DFT results

Q: What does r²SCAN shifted to the HSE06 gap give for rhombohedral NpMnLi$_2$O$_6$ in R3?
A: The threshold energy for direct absorption of 1 per micrometer is 3.25 eV, the theoretical absorption edge offset above E$_g$ is 0.58 eV, the threshold energy for direct absorption of 10 per micrometer is 3.70 eV, the direct absorption coefficient at 589 nm is 0.00 per μm and the limiting efficiency of a 0.5-micrometre-thick solar cell based on the direct absorption spectrum is 2.8 %.

Q: What does r²SCAN shifted to the HSE06 gap give for rhombohedral K$_2$CdTe$_2$O$_6$ in R-3m?
A: The threshold energy for direct absorption of 1 per micrometer is 4.82 eV, the theoretical absorption edge offset above E$_g$ is 0.00 eV, the threshold energy for direct absorption of 10 per micrometer is 5.07 eV, the direct absorption coefficient at 589 nm is 0.00 per μm and the limiting efficiency of a 0.5-micrometre-thick solar cell based on the direct absorption spectrum is 0.0 %.

Task: estimate the r²SCAN shifted to the HSE06 gap+SOC result for monoclinic PbLiRbBr$_4$ in P2$_1$/m.
Answer: threshold energy for direct absorption of 1 per micrometer 3.70 eV, theoretical absorption edge offset above E$_g$ 0.05 eV, threshold energy for direct absorption of 10 per micrometer 3.75 eV, direct absorption coefficient at 589 nm 0.00 per μm and limiting efficiency of a 0.5-micrometre-thick solar cell based on the direct absorption spectrum 0.5 %

Task: estimate the r²SCAN+rVV10 shifted to the HSE06 gap result for MgTe in R-3m.
Answer: threshold energy for direct absorption of 1 per micrometer 3.24 eV, theoretical absorption edge offset above E$_g$ 0.40 eV, threshold energy for direct absorption of 10 per micrometer 4.21 eV, direct absorption coefficient at 589 nm 0.00 per μm and limiting efficiency of a 0.5-micrometre-thick solar cell based on the direct absorption spectrum 2.9 %

Q: What does r²SCAN+U+rVV10 shifted to the HSE06 gap give for monoclinic Mn$_2$BiNaCl$_8$ in P2/m?
A: The threshold energy for direct absorption of 1 per micrometer is 4.04 eV, the theoretical absorption edge offset above E$_g$ is 0.10 eV, the threshold energy for direct absorption of 10 per micrometer is 4.35 eV, the direct absorption coefficient at 589 nm is 0.00 per μm and the limiting efficiency of a 0.5-micrometre-thick solar cell based on the direct absorption spectrum is 0.0 %.

Q: What does r²SCAN+U shifted to the HSE06 gap give for trigonal MnAg$_2$F$_6$ in P-3?
A: The threshold energy for direct absorption of 1 per micrometer is 2.94 eV, the theoretical absorption edge offset above E$_g$ is 0.04 eV, the threshold energy for direct absorption of 10 per micrometer is 3.04 eV, the direct absorption coefficient at 589 nm is 0.00 per μm and the limiting efficiency of a 0.5-micrometre-thick solar cell based on the direct absorption spectrum is 5.2 %.

Q: What does r²SCAN+rVV10 shifted to the HSE06 gap give for triclinic C$_{15}$H$_{10}$Br$_2$N$_2$O$_2$ in P-1?
A: The threshold energy for direct absorption of 1 per micrometer is 2.84 eV, the theoretical absorption edge offset above E$_g$ is 0.01 eV, the threshold energy for direct absorption of 10 per micrometer is 3.07 eV, the direct absorption coefficient at 589 nm is 0.00 per μm and the limiting efficiency of a 0.5-micrometre-thick solar cell based on the direct absorption spectrum is 5.9 %.